[N12] Au1 Cu3 In2 (Amm2): density of states within about 0.2 eV of the Fermi level = 0.223 states/eV per atom
[PBEsol] Mo1 N2 V1 (Amm2): density of states within about 0.2 eV of the Fermi level = 0.470 states/eV per atom, shear modulus (Hill average) = 246.2 GPa, Young's modulus (Hill average) = 604.6 GPa, Poisson's ratio (Hill average) = 0.228, longitudinal speed of sound in a polycrystal = 9.380 km/s, transverse speed of sound in a polycrystal = 5.566 km/s